Calculated properties

| crystal | symmetry | case | theory | computed widest gap near the Fermi level [eV] | computed gap between filled and empty levels [eV] |
|---|---|---|---|---|---|
| NbO₁₀V₃ | Pm | tantalum atom occupying a vanadium lattice site (site 1 of 3), 16.7% Ta-doped | HISS | 3.870 | 3.870 |